Calculated properties

CrRuIrGa (space group F-43m, cubic) was studied in LDA (remark: not the ground state), where its net magnetic moment μ equals 0.51 μ_B/atom.